Simulation summary

| Formula | Space group | Method | Harmonic phonon heat capacity at 298 K calculated with a machine-learned potential [J/(mol K)] |
|---|---|---|---|
| orthorhombic BiGaO₃ | Pmc2₁, no. 26 | a learned potential, harmonic, at constant volume, without any electrons' part, on a structure that the potential relaxed and DFT didn't | 98.5 |
| tetragonal FeBi₂ | I4/mcm, no. 140 | a learned potential, harmonic, at constant volume, without any electrons' part, on a structure that the potential relaxed and DFT didn't | 73.8 |
| triclinic MnRuO₃(SO₄) | P-1, no. 2 | PET-OMat, harmonic, at constant volume, on a structure that the potential relaxed and DFT didn't | 175 |
| triclinic MnAlTaO₅ | P-1, no. 2 | a learned potential, harmonic, at constant volume, without any electrons' part, on a structure that the potential relaxed and DFT didn't | 145.6 |
| monoclinic CaB₂TeO₆ | P2₁/c, no. 14 | PET-MAD, harmonic, at constant volume, on a structure that the potential relaxed and DFT didn't | 159 |
| Li3Mn3Ti2O10 | P-1 | a learned potential, harmonic, at constant volume, without any electrons' part, on a structure that the potential relaxed and DFT didn't | 331 |
| YGeO3 | C2/m | PET-MAD, harmonic, at constant volume, on a structure that the potential relaxed and DFT didn't | 97.0 |
| trirutile Ta₂VO₆ | - | a learned potential, harmonic, at constant volume, without any electrons' part, on a structure that the potential relaxed and DFT didn't | 168.3 |